DFT results

PET-OMat-S (machine-learned potential) predicts that TaCo2Al (Fm-3m) has a bulk modulus B of 197 GPa.